Computed values

[DFT (r2SCAN)] monoclinic Al1 Mo2 Si3 (C2, #5): magnetic moment = 0.00 μB/formula unit
[DFT (r2SCAN)] tetragonal Gd1 Ni1 O4 Sr1 (I4mm, #107) (remark: the magnetic order is undecided): magnetic moment = 8.00 μB per formula unit
[r2SCAN+U+rVV10] rhombohedral Cl8 Co2 Rb1 Sn1 (R-3, #148): total magnetization = 5.00 μB per formula unit
[DFT (r2SCAN)] rhombohedral In1 O6 Sr2 Ta1 (R32, #155): total spin moment = 0.00 μB per formula unit
[r2SCAN+rVV10] tetragonal Hg4 Mg1 Se5 (I-4m2, #119): total magnetic moment per formula unit = 0.00 μB
[hybrid DFT (HSE06)] monoclinic O8 Ta2 Zn3 (C2/c, #15): magnetic moment = 0.00 μB/formula unit
[BEEF-vdW] hexagonal Au2 Nb1 (P6/mmm, #191): magnetic moment = 0.00 μB per formula unit
[DFT (PBEsol)] orthorhombic Cu1 Ga1 La2 Si1 (Cmcm, #63): magnetic moment = 0.00 μB per formula unit
[hybrid DFT (HSE06)] NaZnAs (P4/nmm): magnetic moment per formula unit = 0.00 μB
[DFT (r2SCAN)] orthorhombic Y7O6F9: magnetic moment = 0.00 μB/formula unit
[DFT (r2SCAN)] tetragonal O3 Sc1 Sr2 (I4mm, #107) (remark: the magnetic order is undecided): total spin moment per formula unit = 0.99 μB
[DFT (r2SCAN)] rhombohedral O12 Sc6 V1 (R-3, #148): magnetic moment = 0.99 μB per formula unit
[hybrid DFT (HSE06)] Na3LuCl6 (P21/c): magnetic moment = 0.00 μB per formula unit
[r2SCAN+rVV10] monoclinic Al1 Mg1 O4 Sc1 (C2/m, #12): net magnetic moment = 0.00 μB per formula unit
[DFT (PBEsol)] rhombohedral Fe6 Ga1 H1 (R-3, #148): total spin moment per formula unit = 12.51 μB
[DFT (PBE)] monoclinic Cs2 F6 W1 (C2/m, #12): net moment per formula unit = 0.00 μB